DFT results

crystal  space group  theory  longest distance from N to its first shell of neighbours [Å]
orthorhombic H5NCl2  Imm2  HSE06+D3  1.032